Calculations on C12H12N8NiO (space group P-1) with r2SCAN+rVV10 yield a number of electrons in occupied 3d states per Ni atom of 8.5, a mean energy of the filled nickel 3d states measured from the valence band edge of -1.39 eV, a number of electrons in occupied 2p states per C atom of 2.7, a mean energy of the filled carbon 2p states measured from the valence band edge of -4.89 eV, a number of electrons in occupied 2p states per O atom of 5.1 and a mean energy of the filled oxygen 2p states measured from the valence band edge of -3.42 eV.
With HSE06, we obtain for the Ti_Zn defect in cubic ZnSe a (2+/+) double donor level above the valence band of 0.36 eV, a (2+/+) double donor level below the conduction band of 2.06 eV, a (+/0) donor level above the valence band of 1.40 eV and a donor ionization energy (+/0) of 1.02 eV. As measured, ZnSe (F-43m) has a defect level above the valence band of 1.75 eV (for Ti, donor (0/+), substitutional on cation site).
With r2SCAN, we obtain for Sc4GeSbTe2 (space group P2/m) a reflectance dip wavelength of 480 nm and a minimum reflectance of the dip of 36 %.
Calculations on LuCuS2 (space group P3m1) with r2SCAN yield a mean energy of the filled sulfur 3p states measured from the valence band edge of -3.66 eV.
Calculations on C20H14CdN16S2 (space group P-1) with r2SCAN+rVV10 yield a slope of Eg versus pressure of 61.9 meV/GPa, a calculated band-gap deformation potential dE_g/d ln V of -1.05 eV, a calculated dE_g^dir/d ln V of -0.98 eV and a bulk modulus (K) of 17.0 GPa.
With r2SCAN, we obtain for Cr2MnZn (space group P4mm) an average interband ε₂ between 800 and 2500 nm of 14.
Calculations on monolayer GeSe on Nb(100) with r2SCAN+rVV10 (remark: the sheet didn't stay whole) yield a work of separation without relaxation of 5.19 J/m², a work function Φ of the contact of 3.64 eV and a shift of the vacuum level caused by the 2D overlayer of 1.10 eV.
With r2SCAN+U shifted to the HSE06 gap, we obtain for Mg2VO3 (space group P-3m1) an ordinary refractive index at 589 nm of 1.98 and a c-axis refractive index at 589 nm of 1.88.